Formula  Symmetry  Method  Result
rhombohedral Na2Au3Be  R-3m, rhombohedral  DFT-r2SCAN  cell volume (hexagonal axes, Z = 3) 317.9 Å³
monoclinic Ca2ZrTiO6  P2_1/c, monoclinic  DFT-r2SCAN  conventional cell volume 240.2 Å³; number of atoms in the cell 20